Computed values

When NaAsH2 [C2] is calculated with r2SCAN+rVV10, the unit-cell volume (8 atoms) is 127.6 Å³.

When CaRh6P4 [P-6m2] is calculated with DFT-r2SCAN, the volume of the conventional unit cell is 155.0 Å³ and the number of formula units Z is 1.

We ran vdW-DF-cx on TeSe2 [P-3m1] and found that its cell volume V is 78.78 Å³ and its number of formula units Z is 1.

We ran DFT-PBEsol on Zn4Te3Se [P-43m] and found that its cell volume V (8 atoms) is 212.2 Å³.

We ran TM on In2Al2P3As [R3m] and found that its unit-cell volume (hexagonal axes) is 558.6 Å³ and its number of formula units Z is 3.

We ran r2SCAN+rVV10 on NaMnSi2O6 [C2/c] and found that its cell volume is 420.0 Å³ and its number of formula units Z is 4.

When B2 TiAu is calculated with EAM (force field), the volume of the conventional unit cell is 36.14 Å³ and the number of formula units Z is 1.

We ran r2SCAN+SOC on TiMo2Ga [P4/mmm] and found that its unit cell volume is 61.29 Å³, its number of formula units Z is 1 and its volume per atom is 15.32 Å³.

When AgI (silver(I) iodide) [Fm-3m] is calculated with PBE+D3(BJ)+SOC, the unit cell volume is 219.4 Å³ and the number of formula units Z is 4.

We ran PET-OMAD-S (machine-learned potential) on Ga2AlAsSb2 [P3m1] and found that its unit-cell volume (Z = 1) is 160.7 Å³ and its volume per atom is 26.79 Å³.

When CdZn4O5 [I4/mmm] is calculated with DFT-PBEsol, the volume of the conventional unit cell (20 atoms) is 210.9 Å³.

We ran DFT-r2SCAN on Fe5Sn [C2/m] and found that its conventional cell volume (Z = 2) is 157.3 Å³.